Computed values

When PbHgO2 (R-3m) is calculated with vdW-DF-cx, the unit cell volume (hexagonal axes, Z = 3) is 246.1 Å³. When hexagonal Zr$_{3}$Co$_{2}$In$_{3}$ (P$\bar{6}$2m) is calculated with MACE-MPA-0 (machine-learned potential), the unit cell volume (Z = 1) is 152.5 Å³. When hexagonal KBaSb (P6$_{3}$/mmc) is calculated with LDA, the volume of the unit cell (Z = 2) is 216.0 Å³ and the volume per atom is 36.00 Å³. We ran OFR2 on monoclinic TiV$_{5}$ (C2/m) and found that its cell volume is 164.3 Å³ and its number of atoms in the cell is 12. When orthorhombic Ru$_{3}$Cu (Pmm2) is calculated with PET-OMat-S (machine-learned potential), the unit-cell volume is 53.68 Å³ and the number of formula units Z is 1. When CuPt-ordered In$_{2}$AsSb is calculated with LDA, the unit cell volume (hexagonal axes) is 367.9 Å³ and the number of atoms in the cell is 12. When Cs2AlCl5 (C2/m, no. 12) is calculated with r2SCAN+rVV10, the cell volume (32 atoms) is 999.7 Å³. When orthorhombic ZnSb is calculated with revPBE+D3, the unit cell volume (Z = 8) is 374.2 Å³.